Q: What does r2SCAN give for Ca8Rh3Pt2 (Cmmm)?
A: The distance between the nearest calcium and rhodium atoms is 2.90 Å and the distance between the nearest calcium and platinum atoms is 3.00 Å.

Task: estimate the r2SCAN + SOC result for ThTi2O6 (C2/m).
Answer: spin splitting ΔEVB 0.00 meV, spin-splitting parameter α of the valence band 0.00 eV Å, magnitude of the conduction-band spin splitting 0.00 meV and k-linear conduction-band spin-splitting coefficient 0.00 eV Å

Task: estimate the r2SCAN+rVV10 result for B7O2N5F2 (P2_1).
Answer: ρ_calc 2.24 g cm⁻³ and E_coh 6.63 eV/atom

Q: What does r2SCAN+rVV10 give for 1L-MoSSe (Se side down) contacted by TaC(100)?
A: The work of separation without relaxation is 0.615 J/m2, the vertical separation dz at the interface is 3.121 Å, the contact work function is 3.624 eV and the ΔE_vac on adding the sheet is 1.136 eV.

Q: What does r2SCAN give for Ba2PtGa3 (Fmmm)?
A: The ε″ (interband, 0.5 eV) is 63, the ε″ (interband, 0.75 eV) is 29, the ε″ (interband, 1 eV) is 23, the ε″ (interband, 1.25 eV) is 23, the ε″ (interband, 1.5 eV) is 21 and the ε″ (interband, 2 eV) is 9.5.

Q: What does r2SCAN+rVV10 give for BaSrNiGe (R3m)?
A: The Ge-site Vzz is 1.31 ×10²¹ V/m², the Ge quadrupolar asymmetry parameter ηQ is 0.00, the Ge quadrupolar coupling constant CQ (absolute value) is 6.22 MHz and the max. NQR freq. (Ge) is 1.04 MHz.

Q: What does PBEsol give for ordered Mg0.5Zn0.5Y (P4/mmm)?
A: The ρ_calc is 4.586 g cm⁻³, the mean nearest-neighbour distance is 3.101 Å, the a-axis length is 3.563 Å, the lattice parameter c is 7.630 Å and the average distance from the Y site to its 13 nearest neighbors is 3.305 Å.

Q: What does PBEsol give for ordered In0.75Ga0.25P0.5As0.5 (Amm2)?
A: The lowest Γ-point phonon frequency excluding acoustic modes (imaginary reported as negative) is 43.88 cm⁻¹.

Q: What does r2SCAN+D3(BJ) give for MgPd5As (P4/mmm)?
A: The formation energy per atom is -0.54 eV/atom.

Q: What does r2SCAN give for LaPS (Pnma) (T/K = 300)?
A: The median group speed of heat-carrying modes in the direction of best heat conduction is 2.3 km/s and the median lifetime of heat-carrying phonons along the direction of highest thermal conductivity is 8.7 ps.

Task: estimate the r2SCAN result for Ni13Pt3 (Amm2).
Answer: μ0M 0.69 T and spin polarization at the Fermi level -76 %

Task: estimate the r2SCAN result for Ag3ZrTe4 (P-43m).
Answer: modulus of rigidity (G) 4 GPa and elastic modulus 10 GPa

Q: What does r2SCAN give for BaPd2Ga (P6_3/mmc)?
A: The distance between the nearest palladium and gallium atoms is 2.60 Å and the distance between the nearest barium and palladium atoms is 3.29 Å.

Q: What does r2SCAN+D3(BJ) give for GeSSe (P3m1)?
A: The lowest Γ-point phonon frequency excluding acoustic modes (imaginary reported as negative) is 20.38 cm⁻¹.

Q: What does r2SCAN give for Sc4Ir3In (P4/mmm)?
A: The scandium 3d occupation number per atom is 1.9, the band center ε_3d − EF of occupied Sc states is -2.77 eV, the iridium 5d occupation number per atom is 8.1, the band center ε_5d − EF of occupied Ir states is -3.05 eV, the indium 5s occupation number per atom is 1.2 and the band center ε_5s − EF of occupied In states is -6.52 eV.

Q: What does HSE06 + SOC give for Ag2HgSnSe2S2 (C2)?
A: The intrinsic charge-carrier density (ni, 600 K) is 1.3e+16 per cm³ and the intrinsic charge-carrier density (ni, 900 K) is 3.1e+17 per cm³.